compound & space group & functional & result \\
\hline
orthorhombic AlPdBa & No. 57 & r2SCAN & average volume per atom 25.1 A^3/atom \\
rhombohedral MnCaF$_{6}$ & No. 148 & r²SCAN+U and HSE06 & static dielectric constant κ 5.4 \\